Calculated properties

compound  symmetry  case  theory  result
Cs₃InBi₂  Ibam, orthorhombic  -  r²SCAN+rVV10  calculated E_g 0.47 eV
MgV₂O₅  Cmcm, orthorhombic  at 3 gigapascals  PBEsol  harmonic average of the effective mass of holes over crystal directions 4.505 m_0
InPAs (As content 37.8%)  F4̄3m, cubic  random substitutional alloy  r²SCAN+rVV10  mean separation between nearest-neighbor indium and phosphorus atoms 2.56 Å; mean separation between nearest-neighbor indium and arsenic atoms 2.62 Å
La4AuBr5  C2/m  -  r²SCAN+rVV10  L* (CIELAB colour) 48; colour parameter a* 16; b* 1; CIELAB chroma C* 16
Y₈C₃Te₂  C2/m, monoclinic  -  r2SCAN  atomic volume 26.0 Å³/atom
Mg3PN  P4/mbm  electrons  HSE06 with spin–orbit coupling  maximum S²σ/τ at room temperature 6.9 ×10¹⁰ W/(m K² s); maximum S²σ/τ at 600 K 26 ×10¹⁰ W/(m K² s); maximum S²σ/τ at 900 K 54 ×10¹⁰ W/(m K² s)
U₃Cu₃Sb₄  I4̄3d, cubic  -  r2SCAN  U 6d electron count per atom (filled states) 2.6; U 5f electron count per atom (filled states) 3.2; Cu 3d electron count per atom (filled states) 9.7; occupied Cu 3d band center relative to the Fermi level -4.01 eV; Sb 5s electron count per atom (filled states) 1.5
NaMgSb  P4/nmm  -  r²SCAN with spin–orbit coupling  intrinsic σ/τ at 600 K 2.3e-05 ×10¹⁸ per Ω m s; intrinsic σ/τ at 900 K 0.0033 ×10¹⁸ per Ω m s
Cs₂K₂BeAs₂  R3̄m, rhombohedral  -  r2SCAN  average electron effective mass 0.30 m_0
Cs₆YS₄  P6₃mc, hexagonal  -  r²SCAN+rVV10  cohesive energy 3.41 eV per atom; mass per unit volume 3.75 g/cm3
In₄GaN₃As₂  R3m, rhombohedral  -  r2SCAN  calculated E_g 0.00 eV
InGaP2  P-4m2  -  TASK  calculated TASK band gap indirectness (E_dir − E_g) 0.00 eV